{"compound": "Ta2Cu", "space_group": "No. 69", "method": "GGA-PBEsol", "lowest optical phonon at the zone centre (negative if imaginary) [cm⁻¹]": 87.81}
{"compound": "ordered HgBe2Se0.5Te2.5", "space_group": "No. 156", "method": "GGA-PBEsol", "lowest optical phonon at the zone centre (negative if imaginary) [cm⁻¹]": 12.72}